{"compound": "HfRe", "space_group": "Pm-3m", "method": "r²SCAN", "volume [Å^3/atom]": 17.4}